Compound  Space group  Theory  Result
PtMnGe  P42/mmc, No. 131  rev-vdW-DF2  cell volume V 105.4 Å³; number of atoms in the cell 6
Ba2Zn2P2O11Te  P21/c, No. 14  r²SCAN  cell volume 1070 Å³; number of atoms in the cell 72
LuLaRu6Si4  P6/mmm  PET-OMAD-S (machine-learned potential)  unit cell volume 190.8 Å³; number of atoms in the cell 12; volume per atom 15.90 Å³
PdF3  R-3c  r²SCAN  unit-cell volume (hexagonal axes, Z = 6) 318.0 Å³; volume per atom 13.25 Å³
NiAs-type NbS  P63/mmc  vdW-DF-cx  unit cell volume 61.39 Å³; number of formula units Z 2; volume per atom 15.35 Å³
U2O5  C2/c, No. 15  r2SCAN+U  unit cell volume 450.8 Å³; number of atoms in the cell 28
IrRh2Li  Imm2, No. 44  PBE  cell volume (Z = 2) 109.3 Å³
CoCaRbH6  F-43m, No. 216  r²SCAN  cell volume V 426.6 Å³; number of atoms in the cell 36; volume per atom 11.85 Å³
zinc-blende GaAs  -  r2SCAN+D4  cell volume V (8 atoms) 179.8 Å³
HfGdN2  Fd-3m, No. 227  PBE  cell volume (Z = 16) 851.8 Å³
Ga4As3Bi  P-43m, No. 215  r²SCAN  volume of the conventional unit cell (8 atoms) 199.0 Å³
RhVTi2  P4/mmm, No. 123  r²SCAN  volume of the unit cell 58.93 Å³; number of formula units Z 1; volume per atom 14.73 Å³
Pt3Rh7  C2/m, No. 12  r²SCAN  unit-cell volume 283.6 Å³; number of formula units Z 2
Bi2PbCd  I-42d, No. 122  HSE06  volume of the conventional unit cell (Z = 4) 635.5 Å³
C15H15N3O3S  P-1  r2SCAN+rVV10  unit cell volume (74 atoms) 710.4 Å³
ordered InSe0.5S0.5  R3m, No. 160  PBEsol+D3(BJ)  unit cell volume (hexagonal axes) 320.1 Å³; number of atoms in the cell 12; volume per atom 26.68 Å³
AuPd2Y2  P4/mbm, No. 127  r²SCAN  volume of the unit cell 210.7 Å³; number of atoms in the cell 10
InGa3As3Sb  Cm, No. 8  GFN1-xTB (tight binding)  unit-cell volume 406.5 Å³; number of atoms in the cell 16; volume per atom 25.41 Å³
MgNa4SiGeSe6  P1, No. 1  SevenNet-l3i5 (machine-learned potential)  cell volume 321.9 Å³; number of formula units Z 1; volume per atom 24.76 Å³
YLaS2  R-3m, No. 166  HSE06  unit cell volume (hexagonal axes) 274.9 Å³; number of atoms in the cell 12
Na2Mg3SnS6  C2/m  HSE06  unit cell volume 459.6 Å³; number of formula units Z 2; volume per atom 19.15 Å³
zinc-blende ScN  F-43m, No. 216  BLYP  volume of the conventional unit cell 120.4 Å³; number of formula units Z 4; volume per atom 15.05 Å³
Sc2Mg3N4  C2/c, No. 15  PBE  cell volume V (36 atoms) 459.9 Å³
MgPdCm2O6  P21/c, No. 14  r²SCAN  unit cell volume 239.6 Å³; number of atoms in the cell 20
EuCo2P2  I4/mmm  r²SCAN  unit cell volume 154.2 Å³; number of formula units Z 2
Hf2ZrC3  Immm  PET-OMat-S (machine-learned potential)  unit cell volume (Z = 2) 152.5 Å³; volume per atom 12.71 Å³
NaCl-type ScSe  -  PET-OMat-S (machine-learned potential)  conventional cell volume (Z = 4) 164.7 Å³
Cu2CaSi2  I4/mmm, No. 139  rev-vdW-DF2  volume of the unit cell 161.3 Å³; number of atoms in the cell 10; volume per atom 16.13 Å³
NiPd2O3  P42/mmc  r2SCAN+U  unit cell volume 432.7 Å³; number of atoms in the cell 36; volume per atom 12.02 Å³
LuAu2  I4/mmm  r2SCAN0  unit-cell volume (Z = 2) 118.6 Å³
PuAgRbCl5  C2/c, No. 15  r2SCAN+rVV10  cell volume (Z = 4) 986.9 Å³
SnIn2Ti12Si  P-6m2, No. 187  PBEsol  volume of the unit cell (16 atoms) 269.3 Å³; volume per atom 16.83 Å³